Simulation summary

We ran r²SCAN on Sr2ScSbO6 [P2_1/c] and found that its unit cell volume is 260.6 Å³ and its number of formula units Z is 2.
When SrNi4Sn2 [I4/mcm] is calculated with PBEsol, the unit cell volume is 465.3 Å³, the number of formula units Z is 4 and the volume per atom is 16.62 Å³.